First-principles data

Crystal  Space group  Method  Result
vanadium pentoxide (V2O5)  I4/mmm  DFT-PBE  volume of the unit cell 218.6 Å³; number of atoms in the cell 14; volume per atom 15.62 Å³
MoAs2Te2  P3m1  DFT-r2SCAN  conventional cell volume (5 atoms) 138.1 Å³
Ag2CuSiS4  I-4  DFT-PBEsol  volume of the unit cell 311.7 Å³; number of formula units Z 2; volume per atom 19.48 Å³
Cs2NaScI6  Fm-3m  MACE-MPA-0 (machine-learned potential)  unit cell volume 1813 Å³; number of formula units Z 4
NbAu3Ni  C2/c  PET-OMat-S (machine-learned potential)  unit cell volume 329.6 Å³; number of atoms in the cell 20
LuIn3GaN5  R3m  DFT-HSE06  conventional cell volume (hexagonal axes) 447.6 Å³; number of formula units Z 3; volume per atom 14.92 Å³
ordered Sn0.5Ge0.5O2  Pnc2  AM05  conventional cell volume (12 atoms) 129.7 Å³
V5Au  Cmmm  DFT-HSE06  volume of the conventional unit cell 164.0 Å³; number of atoms in the cell 12; volume per atom 13.66 Å³
Ti4InC2As  P-6m2  HSE12s  cell volume V 111.2 Å³; number of atoms in the cell 8
Nb6NiPd  I4/mmm  DFT-r2SCAN  conventional cell volume (16 atoms) 268.2 Å³; volume per atom 16.76 Å³
AgAl  P63/m  PET-OMAD-S (machine-learned potential)  cell volume V (12 atoms) 211.4 Å³
CsGdHgS3  Cmcm  r²SCAN+rVV10  volume of the conventional unit cell 682.1 Å³; number of formula units Z 4
Ni3Ag6In2  C2/m  PET-OMat-S (machine-learned potential)  unit cell volume 360.3 Å³; number of formula units Z 2
TiFeO3  R3c  SevenNet-0 (machine-learned potential)  volume of the conventional unit cell (hexagonal axes, 30 atoms) 325.7 Å³
ordered Ga0.5Al0.5P  P3m1  DFT (LDA)  conventional cell volume (4 atoms) 79.48 Å³
Ca2Pt9B4  P-6m2  DFT-r2SCAN  cell volume (15 atoms) 232.5 Å³